Calculated properties

Q: What does r2SCAN give for orthorhombic Ba$_{4}$CaPtIn$_{2}$ (Fmmm, no. 69)?
A: The maximum local magnetic moment is 0.39 μB, the magnetisation μ$_{0M}$ is 0.04 T, the absolute DOS spin polarization at E$_{F}$ is 37 % and the E(lowest non-FM order) − E(FM) is 13 meV per magnetic atom.

Task: estimate the a fit to the RPA's screening (on r2SCAN's bands) result for tetragonal K$_{2}$MgSbI (P4/nmm, no. 129).
Answer: screening wavenumber 1.08 Å⁻¹